Computed values

cubic PdP₂ (space group Pa3̄) by r2SCAN → unit cell volume 189.2 Å³, number of formula units Z 4, volume per atom 15.77 Å³
orthorhombic Zr₄CN₃ (space group Amm2) by vdW-DF3-opt1 → unit cell volume (16 atoms) 199.4 Å³, volume per atom 12.46 Å³